Computed values

At the SevenNet-l3i5 (machine-learned potential) level, La2Ru3Mn in R-3m shows an elastic constant C11 of 148.1 GPa, an elastic constant C12 of 125.3 GPa, an elastic constant C13 of 112.2 GPa, an elastic constant C33 of 149.6 GPa and an elastic constant C44 of 0.08 GPa. At the GGA-PBEsol level, BiSr₂Br₂ in I4/mmm shows an elastic constant C11 of 33.21 GPa, an elastic constant C12 of 35.87 GPa, an elastic constant C13 of 11.33 GPa, an elastic constant C33 of 48.03 GPa and an elastic constant C44 of -1.88 GPa.